Simulation summary

Task: estimate the DFT (LDA) result for As2SSb4Se2 (C2/m) (remark: doubtful: it includes the strain energy of another functional's geometry).
Answer: mixing energy relative to Sb4As2Se3 and Sb4As2S3 in the C2/m structure -3.807 meV/atom